First-principles data

crystal  space group  theory  result
NpPaLi2S4  P2/m  r2SCAN  unit cell volume 168.2 Å³; number of atoms in the cell 8; volume per atom 21.02 Å³
Be2Pb3S5  R-3m  PET-OMAD-S (machine-learned potential)  cell volume (hexagonal axes, Z = 3) 583.2 Å³